Calculated properties

Ta3NbC2N2 in Pmm2, #25 | PBEsol+DMFT | electronic heat capacity coefficient γ: 9.792 mJ/(mol K²)
Hf2ReMn3 in R-3m | PBEsol+DMFT | electronic heat capacity coefficient γ: 54.408 mJ/(mol K²)
C15 NbCr2 in Fd-3m, #227, uniaxially strained by -1% along [110] | PBEsol+DMFT | electronic heat capacity coefficient γ: 10.767 mJ/(mol K²)
PtPd6Ag2 in C2/m, (100) surface, 8.3 Å film | PBEsol+DMFT | electronic heat capacity coefficient γ: 22.581 mJ/(mol K²)
CrRu5 in Cmmm, #65 | PBEsol+DMFT | electronic heat capacity coefficient γ: 22.362 mJ/(mol K²)
Ni4AlAs3 in P-6m2 | PBEsol+DMFT | electronic heat capacity coefficient γ: 12.656 mJ/(mol K²)
PdAl2Br4Cl2 in I4/mmm, #139 | PBEsol+DMFT | electronic heat capacity coefficient γ: 8.424 mJ/(mol K²)
Co5Al7 in Amm2, #38 | PBEsol+DMFT | electronic heat capacity coefficient γ: 32.90 mJ/(mol K²)